Calculated properties

Within SevenNet-l3i5 (machine-learned potential), monoclinic Li<sub>2</sub>TaO<sub>3</sub> [C2/c] is found to have a unit cell volume of 225.5 Å³ and a number of formula units Z of 4.